orthorhombic PdS$_{2}$ (Pbca, orthorhombic) by r²SCAN+rVV10 -> cell volume 229.0 Å³, number of atoms in the cell 12
Ga$_{4}$N$_{3}$P (Imm2, orthorhombic) by LDA -> cell volume 212.8 Å³, number of formula units Z 2
LaBiTe2 (R-3m) by r²SCAN+rVV10 -> cell volume (hexagonal axes) 451.1 Å³, number of atoms in the cell 12
InAuZr (P6$_{3}$mc, hexagonal) by PBEsol -> cell volume 122.4 Å³, number of atoms in the cell 6
GeSe (P6$_{3}$/mmc, hexagonal) by LDA -> cell volume (4 atoms) 85.02 Å³
Cu$_{5}$Pd$_{6}$W (Cmmm, orthorhombic) by r2SCAN -> cell volume 325.9 Å³, number of formula units Z 2
AlLiRb$_{2}$As$_{2}$ (Pmma, orthorhombic) by HSE06+D3 -> cell volume (12 atoms) 330.2 Å³
AlWTa$_{2}$ (Fm$\bar{3}$m, cubic) by MS2 -> cell volume (16 atoms) 264.2 Å³
TiSeF$_{8}$ (P$\bar{1}$, triclinic) by r²SCAN+rVV10 -> cell volume 566.8 Å³, number of formula units Z 4
La$_{2}$OS$_{2}$ (Pnma, orthorhombic) by PBEsol -> cell volume (Z = 4) 444.5 Å³, volume per atom 22.23 Å³
W2Co2CuAl3 (Pmmm) by PBEsol -> cell volume 104.9 Å³, number of atoms in the cell 8
NiPd$_{3}$Sb$_{8}$ (R$\bar{3}$, rhombohedral) by PBEsol -> cell volume (hexagonal axes) 787.4 Å³, number of formula units Z 3